Computed values

r²SCAN run on CaMgSn (space group No. 62) finished: cell volume (Z = 4) = 323.2 Å³, volume per atom = 26.93 Å³
PBE+D3(BJ) run on Ca2PI (space group No. 166) finished: cell volume (hexagonal axes, 12 atoms) = 342.1 Å³
r²SCAN run on Ba3EuH4Cl4 (space group No. 107) finished: cell volume = 533.3 Å³, number of atoms in the cell = 24
r²SCAN run on MgCdZn4S2Se4 (space group P1) finished: unit cell volume (Z = 1) = 277.0 Å³
HSE06 run on HgWO4 (space group I41/a) finished: unit cell volume = 316.1 Å³, number of atoms in the cell = 24, volume per atom = 13.17 Å³
r²SCAN+U run on K2Ni2(TeO3)3 (space group R3m) finished: cell volume V (hexagonal axes) = 756.5 Å³, number of formula units Z = 3
PBE run on HfTaNbTiO8 (space group No. 35) finished: unit cell volume = 288.0 Å³, number of formula units Z = 2
B3LYP run on sodium sulfite (space group No. 147) finished: conventional cell volume (12 atoms) = 162.4 Å³
PBE run on La2Fe2Zn3Sn (space group Cmcm) finished: unit cell volume = 677.1 Å³, number of formula units Z = 4
r²SCAN run on MgHf2N3 (space group No. 164) finished: unit-cell volume (Z = 1) = 67.86 Å³, volume per atom = 11.31 Å³
r²SCAN run on Ta4Pt4SiGe3 (space group No. 8) finished: volume of the conventional unit cell = 383.5 Å³, number of atoms in the cell = 24
AM05 run on CeAg2Ge2 (space group No. 139) finished: unit cell volume (Z = 2) = 195.2 Å³